Computed values

r2SCAN+rVV10 run on K2RuO2F (space group P-3m1) (remark: doubtful: it includes the strain energy of another functional's geometry) finished: energy of formation = -1.81 eV per atom
r2SCAN+rVV10 run on C₁₄H₈O₃ (space group No. 18) finished: energy of formation = -0.18 eV per atom
GGA-PBEsol run on VMoSiC3 (space group P3m1) finished: energy of formation = 0.21 eV per atom
PET-MAD-S 1.6 (machine-learned potential) run on Ru₄RhPt intermetallic (space group No. 187) finished: energy of formation = 0.01 eV per atom
HSE06 run on Sr₂PdAl₂Ga intermetallic (space group No. 187) finished: energy of formation = -0.51 eV per atom
r²SCAN run on V₆CrGa intermetallic (space group No. 38) finished: energy of formation = -0.08 eV per atom
LDA run on Zr2S3Se (space group P3m1) (remark: doubtful: it includes the strain energy of another functional's geometry) finished: energy of formation = -1.57 eV per atom
r²SCAN run on scandium gallium sulfide Sc₅GaS₄ (space group No. 87) finished: energy of formation = -1.83 eV per atom
HSE06 run on B5N3As2 (space group Cm) (remark: doubtful: it includes the strain energy of another functional's geometry) finished: energy of formation = -0.20 eV per atom
r2SCAN+U+rVV10 run on rubidium copper nickel bromide Rb₃Cu₂NiBr₈ (space group No. 11) finished: energy of formation = -1.09 eV per atom
r2SCAN+rVV10 run on C₁₅H₁₂AgN₃O₃S (space group No. 2) finished: energy of formation = -0.04 eV per atom
MS0 run on Pt3Pb3Se5Te (space group P3m1) (remark: doubtful: it includes the strain energy of another functional's geometry) finished: energy of formation = -0.19 eV per atom
r²SCAN run on LuNi4B (space group P6/mmm) finished: energy of formation = -0.48 eV per atom
r²SCAN run on iron titanium silicide Fe₂TiSi (space group No. 8) finished: energy of formation = -0.43 eV per atom
HSE06+D3 run on BePo (space group No. 216) finished: energy of formation = -0.10 eV per atom
vdW-DF-cx run on IrSbSe₄ (space group No. 62) finished: energy of formation = -0.20 eV per atom
r2SCAN+rVV10 run on MgHgSeS (space group P3m1) finished: energy of formation = -0.88 eV per atom
r2SCAN+U+rVV10 run on RbTlVCl4 (space group I4mm) finished: energy of formation = -1.68 eV per atom
r2SCAN+rVV10 run on AgO₄F (space group No. 12) finished: energy of formation = -0.37 eV per atom
r²SCAN run on La₂₁Fe₈C₁₂Bi₇ (space group No. 225) finished: energy of formation = -0.61 eV per atom
HSE06 run on RhNi₂Zn₃ intermetallic (space group No. 123) finished: energy of formation = -0.37 eV per atom
r²SCAN run on silver palladium fluoride AgPd₂F₆ (space group No. 12) finished: energy of formation = -1.32 eV per atom
r2SCAN+rVV10 run on strontium indium aluminum oxide SrInAlO₄ (space group No. 62) finished: energy of formation = -2.79 eV per atom
r²SCAN run on lanthanum zinc silicide LaZnSi₂ (space group No. 141) finished: energy of formation = -0.53 eV per atom
r²SCAN run on Ca3Al2N4 (space group P21/c) finished: energy of formation = -1.34 eV per atom
r2SCAN+rVV10 run on tantalum sulfide Ta₃S₂ (space group No. 139) finished: energy of formation = -0.75 eV per atom
r2SCAN+rVV10 run on barium phosphide BaP₃ (space group No. 12) finished: energy of formation = -0.85 eV per atom
r²SCAN run on molybdenum iron silicide MoFeSi (space group No. 189) finished: energy of formation = -0.29 eV per atom
r²SCAN run on cesium strontium fluoride CsSrF₃ (space group No. 167) finished: energy of formation = -3.67 eV per atom
r²SCAN run on Cs₂NpO₆ (space group No. 71) finished: energy of formation = -2.04 eV per atom
r²SCAN run on titanium vanadium chromium nitride TiV₂CrN₄ (space group No. 74), Imma site ordering, fraction of unlike pairs = 46% (remark: doubtful: it includes the strain energy of another functional's geometry) finished: energy of formation = -1.31 eV per atom
TM run on Ti₄InPb intermetallic (space group No. 38), m/n superlattice, m = 1, n = 1 (remark: doubtful: it includes the strain energy of another functional's geometry) finished: energy of formation = -0.15 eV per atom